Rb2SnBr4 (Cmmm)
functional: r2SCAN+rVV10
mean Bader charge (Rb): 0.85 e
mean Bader charge (Sn): 1.19 e
mean Bader charge (Br): -0.72 e

C13H12N2O3 (P-1)
functional: r2SCAN+rVV10
mean Bader charge (C): 0.39 e
mean Bader charge (H): 0.10 e
mean Bader charge (O): -1.19 e
mean Bader charge (N): -1.34 e

Ba-Fe-Sn compound Ba3Fe2Sn7 (Cmmm)
functional: r2SCAN
mean Bader charge (Ba): 1.19 e
mean Bader charge (Fe): -0.01 e
mean Bader charge (Sn): -0.51 e

Sr2ScSbO6 (C2/m)
functional: r2SCAN
mean Bader charge (Sr): 1.63 e
mean Bader charge (Sc): 2.11 e
mean Bader charge (Sb): 3.07 e
mean Bader charge (O): -1.41 e